{"formula": "Ca2Pt3AuSn4", "sg": "P-4m2", "xc": "r2SCAN meta-GGA", "electrons per atom (filled shells, Pt 5d)": 9.2, "band centre from the Fermi level (filled shells, Pt 5d) [eV]": -3.55, "electrons per atom (filled shells, Au 5d)": 9.7, "band centre from the Fermi level (filled shells, Au 5d) [eV]": -5.19, "electrons per atom (filled shells, Sn 5s)": 1.5, "band centre from the Fermi level (filled shells, Sn 5s) [eV]": -7.87}
{"formula": "Li2TlBi3S6", "sg": "C2/m", "xc": "r2SCAN meta-GGA", "electrons per atom (filled shells, S 3p)": 4.8, "band centre from the valence band top (filled shells, S 3p) [eV]": -2.67}
{"formula": "ScHf2Sn2", "sg": "P4/mbm", "xc": "r2SCAN meta-GGA", "electrons per atom (filled shells, Sc 3d)": 1.8, "band centre from the Fermi level (filled shells, Sc 3d) [eV]": -1.31, "electrons per atom (filled shells, Hf 5d)": 3.2, "band centre from the Fermi level (filled shells, Hf 5d) [eV]": -1.84, "electrons per atom (filled shells, Sn 5s)": 1.3, "band centre from the Fermi level (filled shells, Sn 5s) [eV]": -8.11}
{"formula": "Ni2CuGa", "sg": "P4/mmm", "xc": "r2SCAN meta-GGA", "electrons per atom (filled shells, Ni 3d)": 8.9, "band centre from the Fermi level (filled shells, Ni 3d) [eV]": -1.74, "electrons per atom (filled shells, Cu 3d)": 9.7, "band centre from the Fermi level (filled shells, Cu 3d) [eV]": -3.20, "electrons per atom (filled shells, Ga 4s)": 1.3, "band centre from the Fermi level (filled shells, Ga 4s) [eV]": -7.34}